| Compound | Space group | Functional | Result |
|---|---|---|---|
| Sr9Ni7O21 | #1 | HSE06 | calculated least direct gap 2.60 eV |
| CdZn4Te5 | R3m | HSE06 | calculated least direct gap 1.90 eV; calculated band gap with spin-orbit coupling 1.59 eV |